Calculated properties

Pt3InGa2 (P21/m)
functional: r2SCAN meta-GGA
interband ε_2 at 3 eV: 14
interband ε_2 at 5 eV: 8.2

Cu2MnCr3Se8 (R-3m)
functional: r2SCAN meta-GGA
calculated electronic band gap: 0.0 eV

Y2NiRh4P3 (P-4m2)
functional: r2SCAN meta-GGA
formation enthalpy: -1.1 eV atom⁻¹

Bi2STeCl2 (P3m1)
functional: HSE06+D3
remark: without LO-TO splitting
highest optical phonon frequency at Γ: 253 cm-1

amorphous As0.45Te0.29Se0.26
functional: r2SCAN+rVV10
remark: a learned potential made the glass
mean Born effective charge (BEC) on arsenic atoms: 1.15 e
mean Born effective charge (BEC) on selenium atoms: -1.33 e
mean Born effective charge (BEC) on tellurium atoms: -0.55 e

Y5RuSb2 (Pnma), Ru-99 Moessbauer spectrometry
functional: r2SCAN+rVV10
Ru Mössbauer shift δ (w.r.t. Ru metal): 0.33 mm/s
Ru quadrupole interaction eQV_zz: 0.54 mm/s
electric field gradient V_zz at Ru: 6.95 ×10²¹ V/m²
asymmetry parameter of the electric field gradient at Ru: 0.34

Ca5MnSe6 (C2/m), calculated at 300 K
functional: r2SCAN+rVV10
phonon thermal conductivity (κ_ph): 4.4 W m-1 K-1
lattice thermal conductivity κ_pure of isotopically pure material: 4.4 W m-1 K-1
lattice thermal conductivity at a grain size of 100 nm: 2.9 W m-1 K-1
lattice contribution to the thermal diffusivity: 2.7 mm²/s
C_V per unit volume: 1.59 MJ/(m³ K)
anharmonic linewidth/frequency (heat-capacity-weighted, %): 2.0

BePuF5 (C2/c)
functional: r2SCAN meta-GGA
E(VB) − E(VB−1) in the spin channel of the valence-band maximum: 0.00 eV